At the r2SCAN level, LaFeGe₃ (I4mm) shows a modulus of rigidity of 52 GPa and an E of 129 GPa.
At the r2SCAN level, CsB₇O₁₀(OH)₂ (C2/c) shows a modulus of rigidity of 15.7 GPa, an E of 41.1 GPa, a Poisson ratio (ν) of 0.31, a density of 2.58 g cm⁻³, an inverse volume compressibility of 33.6 GPa and a universal anisotropy factor AU of 4.3.
At the r2SCAN level, ScHf (P6̄m2) shows a modulus of rigidity of 51 GPa and an E of 127 GPa.
At the r2SCAN level, ScTaN₂ (P6₃/mmc) shows a modulus of rigidity of 211.5 GPa and an E of 511 GPa.
According to r2SCAN, La₂Co₃ (Cmce) has a modulus of rigidity of 14.4 GPa, an E of 40.2 GPa, a Poisson ratio (ν) of 0.39, a density of 7.56 g cm⁻³, an inverse volume compressibility of 63.2 GPa and a universal anisotropy factor AU of 9.7.
At the r2SCAN level, Y₄Ag (I4/mmm) shows a modulus of rigidity of 26.3 GPa, an E of 66.3 GPa, a Poisson ratio (ν) of 0.26, a density of 5.18 g cm⁻³, an inverse volume compressibility of 46.2 GPa and a universal anisotropy factor AU of 0.67.
At the r2SCAN level, AlB3C3 (R-3c) shows a modulus of rigidity of 123 GPa and an E of 303 GPa.
According to r2SCAN, Nb₂MoRh (P4/mmm) has a modulus of rigidity of 79.4 GPa, an E of 214 GPa, a Poisson ratio (ν) of 0.35, a density of 9.80 g cm⁻³, an inverse volume compressibility of 230 GPa and a universal anisotropy factor AU of 0.14.